First-principles data

Within DFT-HSE06, Bi2NiTiO6 (P2_1/c, no. 14) is found to have a sizes of the largest moments within atomic spheres (Ni) of 1.72 μB.
Lu3U2O10 (C2/m, no. 12) was studied in DFT-HSE06, where its sizes of the largest moments within atomic spheres (U) equals 0.83 μB.
Within DFT-HSE06, Sr3Co2NbO9 (C2, no. 5) is found to have a sizes of the largest moments within atomic spheres (Co) of 2.73 μB and a sizes of the largest moments within atomic spheres (O) of 0.22 μB.
BaLa8CoSi6O26 (P1, no. 1) was studied in DFT-HSE06, where its sizes of the largest moments within atomic spheres (Co) equals 2.70 μB.